* Ni4Au2Ag3 (space group C2/m): PBEsol+DMFT electronic heat capacity coefficient γ 50.841 mJ/(mol K²)
* FeLaRhSi₂ (space group #22): PBEsol+DMFT electronic heat capacity coefficient γ 6.980 mJ/(mol K²)
* LiSmSn₂ (space group #63): r2SCAN meta-GGA (remark: 4f levels left out) energy above hull 53 meV/atom, states at Fermi level 0.27 per eV per atom, unenhanced Sommerfeld coefficient 2.52 mJ/(mol K²), density 6.89 g/cm³, formation energy with spin-orbit coupling -0.598 eV/atom
* FeMgP (space group #129): r2SCAN meta-GGA energy above hull 47 meV/atom, cohesive energy 3.78 eV/atom, states at Fermi level 0.03 per eV per atom, unenhanced Sommerfeld coefficient 0.24 mJ/(mol K²), density 4.16 g/cm³